1. Sc₂C (scandium carbide) [Fd-3m, no. 227]: r²SCAN Drude plasma frequency 1.24 eV, r.m.s. Fermi speed 1.42 ×10⁵ m/s, product of electrical resistivity ρ and carrier mean free path λ 48.6 ×10⁻¹⁶ Ω m²
2. Sr2Pd5In4 [Fmmm]: r²SCAN Drude plasma frequency 3.26 eV, r.m.s. Fermi speed 5.10 ×10⁵ m/s, product of electrical resistivity ρ and carrier mean free path λ 25.7 ×10⁻¹⁶ Ω m², minimum plasma frequency 2.70 eV, ħω_p (max) 4.08 eV, resistivity scaling figure of merit ρλ for the best axis 18.7 ×10⁻¹⁶ Ω m²
3. Y₃RhAg₂ intermetallic [Cmmm, no. 65]: r²SCAN Drude plasma frequency 4.49 eV, r.m.s. Fermi speed 5.19 ×10⁵ m/s, product of electrical resistivity ρ and carrier mean free path λ 13.3 ×10⁻¹⁶ Ω m², minimum plasma frequency 4.21 eV, ħω_p (max) 4.67 eV, resistivity scaling figure of merit ρλ for the best axis 12.4 ×10⁻¹⁶ Ω m²
4. Tb₃Os intermetallic [Pnma, no. 62]: r²SCAN Drude plasma frequency 2.05 eV, r.m.s. Fermi speed 2.61 ×10⁵ m/s, product of electrical resistivity ρ and carrier mean free path λ 33.3 ×10⁻¹⁶ Ω m², minimum plasma frequency 1.99 eV, ħω_p (max) 2.13 eV, resistivity scaling figure of merit ρλ for the best axis 31.9 ×10⁻¹⁶ Ω m²
5. Ni₄Rh₇Ir intermetallic [P-1, no. 2]: r²SCAN Drude plasma frequency 4.63 eV, r.m.s. Fermi speed 2.95 ×10⁵ m/s, product of electrical resistivity ρ and carrier mean free path λ 7.67 ×10⁻¹⁶ Ω m², minimum plasma frequency 4.23 eV, ħω_p (max) 5.12 eV, resistivity scaling figure of merit ρλ for the best axis 6.54 ×10⁻¹⁶ Ω m²
6. YMg₄Pd₁₅ intermetallic [P4/mmm, no. 123]: r²SCAN Drude plasma frequency 4.34 eV, r.m.s. Fermi speed 3.56 ×10⁵ m/s, product of electrical resistivity ρ and carrier mean free path λ 11.8 ×10⁻¹⁶ Ω m², minimum plasma frequency 3.65 eV, ħω_p (max) 4.64 eV, resistivity scaling figure of merit ρλ for the best axis 10.6 ×10⁻¹⁶ Ω m²
7. BaCaAg10 [Pmmm]: r²SCAN Drude plasma frequency 5.10 eV, r.m.s. Fermi speed 7.72 ×10⁵ m/s, product of electrical resistivity ρ and carrier mean free path λ 15.6 ×10⁻¹⁶ Ω m², minimum plasma frequency 4.20 eV, ħω_p (max) 6.53 eV, resistivity scaling figure of merit ρλ for the best axis 10.6 ×10⁻¹⁶ Ω m²
8. BaAl₂Si₂ (barium aluminum silicide) [Cmcm, no. 63]: r²SCAN Drude plasma frequency 2.20 eV, r.m.s. Fermi speed 5.30 ×10⁵ m/s, product of electrical resistivity ρ and carrier mean free path λ 58.4 ×10⁻¹⁶ Ω m², minimum plasma frequency 1.79 eV, ħω_p (max) 2.43 eV, resistivity scaling figure of merit ρλ for the best axis 48.3 ×10⁻¹⁶ Ω m²
9. Cs₃RbZn₂F₉ (cesium rubidium zinc fluoride) [P-3m1, no. 164]: r²SCAN Drude plasma frequency 0.67 eV, r.m.s. Fermi speed 1.02 ×10⁵ m/s, product of electrical resistivity ρ and carrier mean free path λ 123 ×10⁻¹⁶ Ω m², minimum plasma frequency 0.59 eV, ħω_p (max) 0.70 eV, resistivity scaling figure of merit ρλ for the best axis 116 ×10⁻¹⁶ Ω m²
10. ScRh₆P₄ (scandium rhodium phosphide) [P-6, no. 174]: r²SCAN Drude plasma frequency 2.01 eV, r.m.s. Fermi speed 2.40 ×10⁵ m/s, product of electrical resistivity ρ and carrier mean free path λ 32.4 ×10⁻¹⁶ Ω m², minimum plasma frequency 1.38 eV, ħω_p (max) 2.88 eV, resistivity scaling figure of merit ρλ for the best axis 16.7 ×10⁻¹⁶ Ω m²
11. Y₂Sc₃S₇ (yttrium scandium sulfide) [C2/m, no. 12]: r²SCAN Drude plasma frequency 2.07 eV, r.m.s. Fermi speed 5.25 ×10⁵ m/s, product of electrical resistivity ρ and carrier mean free path λ 61.3 ×10⁻¹⁶ Ω m², minimum plasma frequency 0.74 eV, ħω_p (max) 3.19 eV, resistivity scaling figure of merit ρλ for the best axis 26.7 ×10⁻¹⁶ Ω m²
12. Sr2MgSbO6 [R-3]: r²SCAN Drude plasma frequency 1.69 eV, r.m.s. Fermi speed 1.77 ×10⁵ m/s, product of electrical resistivity ρ and carrier mean free path λ 33.4 ×10⁻¹⁶ Ω m², minimum plasma frequency 1.61 eV, ħω_p (max) 1.82 eV, resistivity scaling figure of merit ρλ for the best axis 29.0 ×10⁻¹⁶ Ω m²